Computed values

GFN1-xTB (tight binding) gives Ga3BP4 in R3m a unit cell volume (hexagonal axes, 24 atoms) of 478.9 Å³.